Compound  Space group  System  Functional  Result
MnO(SeO4)  C2/c, monoclinic  -  r2SCAN+U  first-neighbor distance r(Se–O) 1.65 Å; first-neighbor distance r(Mn–O) 1.79 Å
ordered Hf0.5Zr0.5O2  Pc, monoclinic  Al-La pair (Al_Zr–La_Hf), ordered alloy phase  HSE06  pair binding energy ((Al_Zr–La_Hf)′′ formed from Al_Zr′ + La_Hf′, energy released on pairing) 0.12 eV